orthorhombic Ag<sub>8</sub>SnSe<sub>6</sub> by r²SCAN0 (remark: it relaxed far from the starting structure) -> conventional cell volume 699.0 Å³, number of formula units Z 2
In<sub>2</sub>S<sub>3</sub> (indium(III) sulfide) (R-3m, no. 166) by r²SCAN+rVV10 -> unit-cell volume (hexagonal axes, Z = 3) 336.1 Å³
CuAu (Pmma, no. 51) by r²SCAN -> unit-cell volume 58.27 Å³, number of formula units Z 2, volume per atom 14.57 Å³
kesterite CZTS by r²SCAN+D4 -> unit cell volume (16 atoms) 313.3 Å³, volume per atom 19.58 Å³
CsGeSbI<sub>6</sub> (P312, no. 149) by HSE06 -> conventional cell volume 458.6 Å³, number of formula units Z 1, volume per atom 50.95 Å³
NbV<sub>2</sub>C (Cmcm, no. 63) by vdW-DF3-opt1 -> volume of the conventional unit cell (16 atoms) 186.7 Å³, volume per atom 11.67 Å³
TaTiSi<sub>2</sub>As<sub>2</sub> (P4mm, no. 99) by r²SCAN+SOC -> cell volume V (Z = 1) 95.13 Å³
TiCu2Al (Fm-3m) by EAM (force field) -> volume of the unit cell (16 atoms) 232.1 Å³
FeMnSe<sub>3</sub> (Cmc2<sub>1</sub>, no. 36) by SevenNet-l3i5 (machine-learned potential) -> unit cell volume (20 atoms) 332.4 Å³
CsNa<sub>2</sub>VO<sub>4</sub> (I-42m, no. 121) by HSE06 -> conventional cell volume (16 atoms) 271.3 Å³, volume per atom 16.96 Å³
AlB<sub>2</sub>PAs<sub>2</sub> (Imm2, no. 44) by PBEsol -> volume of the unit cell (Z = 2) 188.0 Å³
Sr2IrH5 (I4mm) by r²SCAN -> unit cell volume (Z = 2) 222.2 Å³
PbCdSe<sub>2</sub> (P-4m2, no. 115) by vdW-DF-C09 -> conventional cell volume (8 atoms) 269.1 Å³
SnSi<sub>2</sub>CGe<sub>2</sub> (Imm2, no. 44) by r²SCAN -> unit cell volume 228.9 Å³, number of formula units Z 2
Mn<sub>5</sub>Fe (C2/m, no. 12) by r²SCAN -> volume of the conventional unit cell (Z = 2) 161.0 Å³, volume per atom 13.42 Å³
Ga2SbBi (P-4m2) by PBEsol -> unit cell volume 120.3 Å³, number of formula units Z 1
TiMoSi2 (P21/m) by PBEsol -> unit cell volume (Z = 2) 113.3 Å³
Sr2CdGeN (P21/m) by r²SCAN+D3(BJ) -> volume of the conventional unit cell 245.3 Å³, number of formula units Z 2
Sr2Pb4I11Br (Pm) by rVV10 -> unit cell volume (18 atoms) 770.6 Å³
In6ReO12 (R-3) by r²SCAN -> cell volume V (hexagonal axes, Z = 3) 701.7 Å³, volume per atom 12.31 Å³
Ni3B (Pnma) by PET-OMat (a learned potential that was trained on PBE), at its own relaxed structure and not DFT's -> unit cell volume (Z = 4) 150.1 Å³
CsNaHfF<sub>6</sub> (Pnma, no. 62) by r²SCAN+rVV10 -> unit-cell volume 621.0 Å³, number of formula units Z 4
chalcopyrite ZnGeP2 (I-42d) by HSE06 -> unit cell volume (Z = 4) 321.8 Å³, volume per atom 20.11 Å³
Cu<sub>2</sub>SnP (Pmmn, no. 59) by r²SCAN -> volume of the conventional unit cell (8 atoms) 130.5 Å³, volume per atom 16.31 Å³